crystal, space group, theory, result
InBa₃N, C2/m, r2SCAN, unit cell volume 725.4 Å³; number of formula units Z 4
BiAlSr₂O₆, Fm-3m, MACE-MPA-0 (machine-learned potential), cell volume 526.3 Å³; number of atoms in the cell 40
K₇As₃, R3m, HSE06, "volume of the unit cell (hexagonal axes, Z = 3) 1042 Å³"
In₂ZnGeP₄, I-42m, r2SCAN+rVV10, volume of the unit cell (Z = 2) 360.5 Å³; volume per atom 22.53 Å³
CoCs₂F₅, P4/mmm, r2SCAN+U, conventional cell volume 171.9 Å³; number of formula units Z 1; volume per atom 21.49 Å³
chalcopyrite silver indium diselenide, I-42d, LDA, cell volume V 435.1 Å³; number of atoms in the cell 16
LaNbO4, P2/c, MACE-MPA-0 (machine-learned potential), volume of the conventional unit cell 169.6 Å³; number of atoms in the cell 12
matlockite-type lead bromofluoride, -, LDA, cell volume 124.2 Å³; number of formula units Z 2